* Al<sub>3</sub>Sc(111) in contact with CuAl2-type Ta<sub>2</sub>B(101): r2SCAN+rVV10 equilibrium interfacial distance d<sub>0</sub> 1.92 Å
* C14H14Br2N6O in P-1: r2SCAN+rVV10 average QTAIM charge of C 0.31 e, average QTAIM charge of H 0.21 e, average QTAIM charge of O -1.28 e, average QTAIM charge of N -0.99 e, average QTAIM charge of Br -0.07 e
* SrGa4O7 in Pmn21: r²SCAN RMS atomic displacement (Sr, a axis, 298 K) 0.131 Å, rms displacement of Sr along the b axis at 298 K 0.143 Å, root mean square atomic displacement (Sr, ∥ c, 298 K) 0.129 Å, RMS atomic displacement (Ga, a axis, 298 K) 0.083 Å, rms displacement of Ga along the b axis at 298 K 0.095 Å, root mean square atomic displacement (Ga, ∥ c, 298 K) 0.091 Å
* LaNi<sub>2</sub>SnN in Cmcm, #63: r²SCAN CIE L* 73, CIELAB a* (+ red, − green) -1, CIELAB b* 6, CIELAB chroma C* 6
* maricite NaFePO<sub>4</sub>: r2SCAN+U shifted to the HSE06 gap direct absorption onset at α = 1 μm⁻¹ 4.17 eV, theoretical absorption edge offset above E<sub>g</sub> 0.26 eV, direct absorption onset at α = 10 μm⁻¹ 6.09 eV, absorption coefficient at 589 nm from direct transitions 0.00 per μm, theoretical maximum power conversion efficiency of a 0.5 μm thick solar cell from direct absorption 0.0 %
* CaLaAgTe<sub>3</sub> in P2<sub>1</sub>/m, #11, at 300 K: r2SCAN+rVV10 v<sub>median</sub> of heat carriers along the axis of smallest κ 1.0 km s⁻¹, median lifetime of phonons carrying heat along the worst-conducting direction 21 ps
* La<sub>2</sub>Ni<sub>3</sub>PdSi<sub>4</sub> in P-4m2, #115: r²SCAN intraband plasma frequency 4.28 eV, root-mean-square Fermi velocity 4.42 ×10⁵ m/s, bulk resistivity × electron mean free path 12.4 ×10⁻¹⁶ Ω m², lowest free-carrier plasma energy 2.91 eV, maximum plasma frequency 4.82 eV, best-axis ρλ 9.93 ×10⁻¹⁶ Ω m²
* NaUO<sub>3</sub> in R3c, #161: r2SCAN+U m<sub>n</sub>* parallel to the (001) plane 3.9 m₀, electron effective mass m<sub>e</sub>* along the c direction 3.1 m₀
* ScTa<sub>2</sub>O<sub>6</sub> in P321, #150: r²SCAN theoretical E<sub>g</sub> 0.00 eV
* Li2CdGeO4 in Pmn21, at 600 K: r²SCAN lattice thermal conductivity along the a axis 4.7 W m-1 K-1, b-direction phonon thermal conductivity k<sub>ph</sub> 2.1 W m-1 K-1, lattice thermal conductivity along the c axis 3.0 W m-1 K-1
* CaPdZn11 in C2/m: r²SCAN CIE L* 87, CIELAB a* (+ red, − green) 2, CIELAB b* 3, CIELAB chroma C* 3
* Ba3MgRhO6 in R-3c: r²SCAN average on-site harmonic force constant for barium 109 N/m, average on-site harmonic force constant for magnesium 115 N/m, average on-site harmonic force constant for rhodium 514 N/m, average on-site harmonic force constant for oxygen 137 N/m
* Y<sub>2</sub>Si<sub>2</sub>S<sub>7</sub> in C2/m, #12: BEEF-vdW formation energy from the elements -1.24 eV per atom
* Np in Im-3m, #229: LDA theoretical E<sub>g</sub> 0.00 eV; vs lab value: Np (Pnma): band gap 0 eV (a metal, no gap)
* chalcopyrite ZnSiP<sub>2</sub> in I-42d, #122, point defect V<sub>Si</sub>, in the growth that favours it most: r2SCAN with HSE06 band edges (remark: further charges may be stable) formation energy E<sub>f</sub> of the defect with charge +2 for a Fermi level at the top of the valence band 1.25 eV, formation energy E<sub>f</sub> of the defect with charge +1 for a Fermi level at the top of the valence band 1.71 eV, formation energy E<sub>f</sub> of the defect with charge 0 for a Fermi level at the top of the valence band 2.55 eV, formation energy E<sub>f</sub> of the defect with charge -1 for a Fermi level at the top of the valence band 4.63 eV, formation energy E<sub>f</sub> of the defect with charge -2 for a Fermi level at the top of the valence band 6.11 eV, formation energy E<sub>f</sub> of the defect with charge -3 for a Fermi level at the top of the valence band 7.83 eV
* SrCO<sub>3</sub>(001)/Ba<sub>3</sub>V<sub>2</sub>O<sub>8</sub>(0001): r2SCAN+rVV10 work of separation 1.01 J m⁻², shortest nearest-neighbour distance across the interface 2.45 Å, interface dipole Δ -0.213 eV
* VB<sub>2</sub> in R-3m, #166: GGA-PBEsol D(E) averaged from about 0.2 eV below to about 0.2 eV above E<sub>F</sub> 0.191 states/eV per atom
* Co<sub>3</sub>Pd in P6<sub>3</sub>/mmc, #194: r2SCAN with spin–orbit coupling orbital moment μ<sub>L</sub> of Co for spins parallel to the c axis 0.071 Bohr magnetons, m<sub>L</sub>(Co) with spins along the a direction 0.079 Bohr magnetons
* Ti<sub>9</sub>Ta<sub>4</sub>Al<sub>11</sub> in Cmmm, #65: r²SCAN mean Bader atomic volume of titanium 12.9 Å^3, mean Bader atomic volume of tantalum 21.0 Å^3, mean Bader atomic volume of aluminum 17.7 Å^3
* TmMgIn in P-62m, #189: r²SCAN shortest Mg–In distance 2.88 Å, shortest Tm–In distance 3.19 Å
* In2B2PSb3 in P3m1: rMS-RPBEl formation energy from the elements 0.30 eV per atom
* Hg<sub>2</sub>Ge<sub>2</sub>AsP<sub>3</sub> in C2, #5, point defect V<sub>P</sub>, site 4c at 0.25 0.24 0.28, in the growth that favours it most: r2SCAN with HSE06 band edges (remark: further charges may be stable) formation energy E<sub>f</sub> of the defect with charge 0 for a Fermi level at the top of the valence band 1.68 eV, formation energy E<sub>f</sub> of the defect with charge -1 for a Fermi level at the top of the valence band 1.82 eV, formation energy E<sub>f</sub> of the defect with charge -2 for a Fermi level at the top of the valence band 2.82 eV
* TaPt<sub>12</sub>Al<sub>3</sub> in P4/mmm, #123: r²SCAN intraband plasma frequency 2.88 eV, root-mean-square Fermi velocity 3.28 ×10⁵ m/s, bulk resistivity × electron mean free path 21.7 ×10⁻¹⁶ Ω m², lowest free-carrier plasma energy 2.54 eV, maximum plasma frequency 3.04 eV, best-axis ρλ 19.3 ×10⁻¹⁶ Ω m²
* Mg<sub>2</sub>CdZn<sub>2</sub>Se<sub>5</sub> in Imm2, #44: AMSET without the carriers' screening of phonons (r2SCAN's bands fitted to HSE06's, with spin-orbit coupling) AMSET-calculated electron mobility μ<sub>e</sub> at 900 K 54 cm² V⁻¹ s⁻¹, peak n-type thermoelectric power factor S²σ at 900 K from AMSET 4.3 μW/(cm K²), S (AMSET, n<sub>e</sub> = 10¹⁹ cm⁻³, T = 900 K) -222 μV K⁻¹, zT_max (n-type, 900 K, assumed κ<sub>lat</sub>) 0.31, μ<sub>e</sub> (AMSET, 900 K, second-best axis) 52 cm² V⁻¹ s⁻¹, Fröhlich scattering rate for electrons in the pristine material at 900 K 161.3 per ps
* B<sub>5</sub>C<sub>6</sub>N<sub>5</sub> in P-6m2, #187: r2SCAN+rVV10 formation energy from the elements -0.88 eV per atom
* Sc<sub>4</sub>MnAl<sub>3</sub> in Pmmm, #47: r²SCAN resistivity–mean free path product along the worst axis 54.7 ×10⁻¹⁶ Ω m²
* Zr3Cu on amorphous Al2O3: r²SCAN (remark: a learned potential made the glass) vacuum work function of the separated metal slab 3.43 eV, rigid work of separation 3.65 J m⁻²
* Ca<sub>2</sub>ScAu<sub>2</sub> in P4/mbm, #127: r²SCAN EFG tensor eigenvalue V<sub>zz</sub> for Ca -1.52 ×10²¹ V/m², η<sub>Q</sub>(Ca) 0.52, Ca quadrupolar coupling magnitude 1.50 MHz, highest zero-field quadrupole resonance frequency of the Ca nuclei 0.313 MHz, EFG tensor eigenvalue V<sub>zz</sub> for Sc 2.60 ×10²¹ V/m², η<sub>Q</sub>(Sc) 0.00
* zinc-blende CdS in F-43m: rVV10 bulk modulus 55 GPa; vs lab value: CdS (P63mc): bulk modulus 61.5 GPa
* Y<sub>5</sub>InTe<sub>4</sub> in I4/m, #87: r2SCAN+rVV10 density 6.07 g/cm^3, energy relative to competing phases -4 meV atom⁻¹, cohesive energy 4.85 eV per atom, density of states at the Fermi energy 0.37 per eV per atom
* TaNbCrMn in P4mm, #99: r²SCAN magnetic Curie temperature 356 K, magnetic ordering temperature in the mean-field approximation 466 K, Weiss constant θ 446 K
* Rb<sub>2</sub>CaSe<sub>2</sub>O<sub>8</sub> in R-3m, #166, -1.5% biaxial strain in the (0001) plane: GGA-PBEsol m<sub>e</sub>* 0.50 m₀